When CsO6W2 (Fd-3m) is calculated with MACE-MPA-0 (machine-learned potential), the volume of the unit cell (72 atoms) is 1172 Å³. We ran PBEsol on zinc germanium arsenide (ZnGeAs2) (Aem2) and found that its volume of the unit cell (Z = 8) is 720.8 Å³. We ran MACE-MPA-0+D3(BJ) (machine-learned potential) on Al8S3Se3Te2 (P3m1) and found that its volume of the unit cell is 397.5 Å³ and its number of formula units Z is 1. We ran WC on As3Ga2In3P2 (R3m) and found that its volume of the unit cell (hexagonal axes) is 763.3 Å³ and its number of formula units Z is 3. We ran r2SCAN on O6Pb2SnTa (P4/mmm) and found that its volume of the unit cell is 138.0 Å³, its number of atoms in the cell is 10 and its volume per atom is 13.80 Å³. We ran r²SCAN+rVV10 on Fe2Ga2Te5 (P2) and found that its volume of the unit cell is 2028 Å³ and its number of formula units Z is 8. We ran PBEsol on Mn3Sn2V3 (Pm) and found that its volume of the unit cell (8 atoms) is 112.1 Å³. We ran PBEsol on InLi2NaP2 (P-3m1) and found that its volume of the unit cell (Z = 1) is 106.4 Å³ and its volume per atom is 17.74 Å³. When V2RhGa (P4/mmm) is calculated with r2SCAN, the volume of the unit cell is 53.86 Å³ and the number of atoms in the cell is 4. We ran r²SCAN+rVV10 on Rb2CuNbTe4 (C2) and found that its volume of the unit cell is 575.8 Å³ and its number of formula units Z is 2. When In3GaAs2SbP (C2) is calculated with MACE-MPA-0 (machine-learned potential), the volume of the unit cell is 919.6 Å³ and the number of atoms in the cell is 32. We ran r2SCAN on AcGe2MnOs (I-4m2) and found that its volume of the unit cell is 199.8 Å³, its number of atoms in the cell is 10 and its volume per atom is 19.98 Å³. We ran LDA on N6TaW5 (P3m1) and found that its volume of the unit cell is 138.9 Å³, its number of formula units Z is 1 and its volume per atom is 11.58 Å³. When L12 Cu3Pt is calculated with PET-OMAD-S (machine-learned potential), the volume of the unit cell is 49.28 Å³ and the number of atoms in the cell is 4. When beta-arsenic tritelluride is calculated with vdW-DF-C09, the volume of the unit cell (hexagonal axes, Z = 3) is 421.3 Å³. When InVNAs (P3m1) is calculated with PBE, the volume of the unit cell (Z = 1) is 74.64 Å³. When BiCa2K3O6 (C2/m) is calculated with r2SCAN, the volume of the unit cell is 377.8 Å³ and the number of formula units Z is 2. When zirconium dioxide (ZrO2) (P-3m1) is calculated with HSE06+D3, the volume of the unit cell is 40.68 Å³ and the number of formula units Z is 1. When InN2Pr (Pna21) is calculated with r2SCAN, the volume of the unit cell is 290.7 Å³, the number of formula units Z is 4 and the volume per atom is 18.17 Å³. When Cr3Ga5Sr (P3m1) is calculated with r2SCAN, the volume of the unit cell (18 atoms) is 332.6 Å³. When CdORb2Se2Zn (Cm) is calculated with SevenNet-l3i5 (machine-learned potential), the volume of the unit cell (14 atoms) is 378.1 Å³. We ran SevenNet-0 (machine-learned potential) on Co3Si (I4/mcm) (remark: doubtful) and found that its volume of the unit cell (16 atoms) is 170.0 Å³. When C3Ge7 (Imm2) is calculated with r2SCAN, the volume of the unit cell is 316.3 Å³, the number of atoms in the cell is 20 and the volume per atom is 15.82 Å³. When Mn6PdRh5 (Cmmm) is calculated with PBEsol, the volume of the unit cell is 324.9 Å³ and the number of formula units Z is 2.